First-principles data

According to r²SCAN, L12 Au$_3$Li has a unit cell volume of 65.52 Å³ and a number of formula units Z of 1.
According to PBE, dysprosium manganese cobalt germanide (DyMn$_2$CoGe$_2$) (P6/mmm) has a unit cell volume (Z = 3) of 284.0 Å³.